Computed values

Q: What does DFT-LDA give for BiSb₃P₄Te₄ in P1?
A: The softest optical mode frequency at q = 0 (negative if unstable) is 24.21 cm-1.

Q: What does r2SCAN+rVV10 give for Zn₃InSb₃ in R3̄?
A: The first-neighbor distance r(Zn–Sb) is 2.69 angstrom and the first-neighbor distance r(In–Sb) is 3.07 angstrom.

Q: What does PET-OMAD-S+D3(BJ) (machine-learned potential) give for ordered InTe₀.₅Se₀.₅ in P6̄m2?
A: The softest optical mode frequency at q = 0 (negative if unstable) is 23.95 cm-1.

Q: What does DD-RSH-CAM give for Va_Se in LaBi₃Se₆ in P2₁/m (site multiplicity 2, Wyckoff letter e, coordinates 0.57 0.25 0.4) (remark: further charges may be stable)?
A: The trap level Et − Ev (+2/0) is 0.76 eV, the trap depth Ec − Et (+2/0) is 0.83 eV, the trap level Et − Ev (0/−2) is 1.29 eV and the trap depth Ec − Et (0/−2) is 0.30 eV.

Q: What does r2SCAN meta-GGA give for chalcopyrite MgGeP₂?
A: The atomic volume is 22.0 Å^3/atom.

Q: What does r2SCAN meta-GGA give for SmHP₄O₁₂ in P1̄?
A: The elastic stiffness C45 is -7.8 GPa, the elastic stiffness C46 is -0.1 GPa and the elastic stiffness C56 is -6.9 GPa.

Task: estimate the the study of a defect (r2SCAN+rVV10, against HSE06's band edges) result for Sᵢ in Hg₂Cd₂ZnSe₅ in I4̄m2.
Answer: E_f(defect) at EF = (EV + EC)/2 for the most favorable chemical potentials 1.57 eV and ΔEf of the interstitial (EF at mid-gap, μ of the pure element) 1.28 eV

Q: What does r2SCAN+rVV10 give for Y₆SnTe₅ in C2/m?
A: The avg. Bader charge (Y) is 1.65 e, the avg. Bader charge (Sn) is -2.13 e and the avg. Bader charge (Te) is -1.56 e.